{"compound": "Bi3CsO4I2", "space_group": "Amm2", "method": "HSE06", "computed least direct gap [eV]": 3.00, "density [g/cm³]": 6.93}